DFT results

PET-OMAD-S (machine-learned potential) run on IrCuAl2 in Cmme finished: volume of the unit cell = 211.6 Å³, number of formula units Z = 4, volume per atom = 13.23 Å³
PBEsol run on ZrAuIn in F-43m finished: volume of the unit cell = 263.9 Å³, number of formula units Z = 4
B3LYP run on orthorhombic Tl3PS4 in Pnma (remark: it relaxed far from the starting structure) finished: volume of the unit cell (Z = 4) = 1044 Å³, volume per atom = 32.62 Å³
PBEsol run on monoclinic Ba5AsP7 in Cm finished: volume of the unit cell (Z = 2) = 757.4 Å³
r2SCAN run on SrPd2In in P63/mmc finished: volume of the unit cell (8 atoms) = 189.8 Å³
SOGGA11 run on orthorhombic MoCoNi2Si5 in Imm2 finished: volume of the unit cell (18 atoms) = 252.1 Å³, volume per atom = 14.00 Å³
r2SCAN run on KScRu2O6 in Imm2 finished: volume of the unit cell = 227.1 Å³, number of formula units Z = 2
r2SCAN+D3 run on rock salt AgCl finished: volume of the unit cell = 166.7 Å³, number of formula units Z = 4
PET-OMAD-S+D3(BJ) (machine-learned potential) run on Al3PAsSb in Imm2 finished: volume of the unit cell (Z = 2) = 278.8 Å³
HSE06 run on monoclinic NaTaWO6 in Cc finished: volume of the unit cell = 503.6 Å³, number of atoms in the cell = 36
PET-MAD-S 1.6 (machine-learned potential) run on Hg3ZnSe2TeS in Pm finished: volume of the unit cell = 226.6 Å³, number of atoms in the cell = 8
MACE-MPA-0 (machine-learned potential) run on orthorhombic PbSnO3 in Pca21 finished: volume of the unit cell = 321.9 Å³, number of formula units Z = 4, volume per atom = 16.09 Å³
r2SCAN run on tetragonal Co8Sn in I4/mmm finished: volume of the unit cell = 213.3 Å³, number of atoms in the cell = 18, volume per atom = 11.85 Å³
MACE-MPA-0 (machine-learned potential) run on NaCa2AlS4 in I-42m finished: volume of the unit cell (Z = 2) = 417.5 Å³
r2SCAN-L run on HgMg7S6Se2 in P3m1 finished: volume of the unit cell = 378.5 Å³, number of formula units Z = 1, volume per atom = 23.66 Å³
PBEsol run on SrVAsO6 in P312 finished: volume of the unit cell = 114.5 Å³, number of formula units Z = 1
r2SCAN run on zinc blende GaSb in F-43m finished: volume of the unit cell = 230.5 Å³, number of atoms in the cell = 8, volume per atom = 28.81 Å³
LDA run on HfTi3O8 in C222 finished: volume of the unit cell (24 atoms) = 280.5 Å³
r2SCAN run on tetragonal YNi3 in I-42d finished: volume of the unit cell (Z = 12) = 676.3 Å³, volume per atom = 14.09 Å³
PET-OMat-S (machine-learned potential) run on trigonal HgMgS2 in P3m1 finished: volume of the unit cell = 99.89 Å³, number of formula units Z = 1
r2SCAN run on monoclinic SrTiInSi2 in P21/m finished: volume of the unit cell (Z = 16) = 1727 Å³
MACE-MPA-0 (machine-learned potential) run on rhombohedral KNaNb2O6 in R3m finished: volume of the unit cell (hexagonal axes, 30 atoms) = 403.3 Å³
SevenNet-0 (machine-learned potential) run on rhombohedral ZrSi3O8 in R3m finished: volume of the unit cell (hexagonal axes, 36 atoms) = 730.0 Å³
r2SCAN run on cubic FrCsAgGaF6 in F-43m finished: volume of the unit cell (Z = 4) = 692.7 Å³
PBEsol run on Be2Zn3S4Se in I-4m2 finished: volume of the unit cell (Z = 2) = 353.6 Å³
PBEsol run on AlB2-type ZrB2 finished: volume of the unit cell = 30.23 Å³, number of atoms in the cell = 3, volume per atom = 10.08 Å³
LAK run on LiGaO2 in Pna21 finished: volume of the unit cell = 175.2 Å³, number of atoms in the cell = 16, volume per atom = 10.95 Å³
PET-MAD-S 1.6 (machine-learned potential) run on rhombohedral YScIn2N4 in R-3m finished: volume of the unit cell (hexagonal axes, Z = 6) = 610.5 Å³
r2SCAN run on tetragonal Ir3Ge in I4/mcm finished: volume of the unit cell (16 atoms) = 228.4 Å³, volume per atom = 14.27 Å³
PET-OMAD-S (machine-learned potential) run on rhombohedral AgInTe2 in R-3m finished: volume of the unit cell (hexagonal axes, Z = 3) = 313.4 Å³
PBEsol run on Ca3W2As6 in I4/mmm finished: volume of the unit cell = 527.2 Å³, number of formula units Z = 2
PET-OMat-S (machine-learned potential) run on tetragonal BaAgSiGe2 in I4mm finished: volume of the unit cell = 229.5 Å³, number of formula units Z = 2